FO3SeYb [P21/c, monoclinic]; r2SCAN; energy above hull (E_hull) 0.0 meV/atom; atomisation energy per atom 4.69 eV atom⁻¹; crystal density 6.74 g/cm³; E_form (SOC) -2.385 eV atom⁻¹
Br6KPrSr [P-31c, trigonal]; r2SCAN+rVV10 (remark: 4f levels left out); energy above hull (E_hull) 69 meV/atom; crystal density 3.60 g/cm³